Calculated properties

We ran HSE06 on SrFe3(P2O7)2 in P21/c, No. 14 and found that its calculated band gap is 4.01 eV.